DFT results

With RPBE against the same mixture relaxed again, we obtain for Y2O2(O2) [C2/m] (compare: mixture) an E_RPBE(compound) − E_RPBE(competing-phase mixture) of 65 meV/atom.